monoclinic ScInN2 in P2/m
functional: DFT-r2SCAN
unit-cell volume: 416.0 Å³
number of formula units Z: 8